First-principles data

Within DFT-r2SCAN, Ca2Pt7GaSi3 (I-4m2) is found to have an unscreened plasma frequency of 3.26 eV, a root-mean-square Fermi velocity of 5.52 ×10⁵ m/s, a λ × ρ0 of 26.3 ×10⁻¹⁶ Ω m², a minimum plasma energy ħω_p of 1.62 eV, a maximum plasma frequency of 3.82 eV and a ρλ along the most favorable axis of 19.1 ×10⁻¹⁶ Ω m².

LaIrSiP (#129) was studied in DFT-r2SCAN, where its unscreened plasma frequency equals 3.35 eV, its root-mean-square Fermi velocity equals 5.02 ×10⁵ m/s, its λ × ρ0 equals 22.4 ×10⁻¹⁶ Ω m², its minimum plasma energy ħω_p equals 3.31 eV, its maximum plasma frequency equals 3.44 eV and its ρλ along the most favorable axis equals 20.4 ×10⁻¹⁶ Ω m².

NbSb (#198) was studied in DFT-r2SCAN, where its unscreened plasma frequency equals 3.22 eV, its root-mean-square Fermi velocity equals 3.23 ×10⁵ m/s and its λ × ρ0 equals 15.7 ×10⁻¹⁶ Ω m².

Within DFT-r2SCAN, Lu5Re2C7 (#65) is found to have an unscreened plasma frequency of 2.90 eV, a root-mean-square Fermi velocity of 4.78 ×10⁵ m/s, a λ × ρ0 of 29.6 ×10⁻¹⁶ Ω m², a minimum plasma energy ħω_p of 1.21 eV, a maximum plasma frequency of 3.73 eV and a ρλ along the most favorable axis of 18.6 ×10⁻¹⁶ Ω m².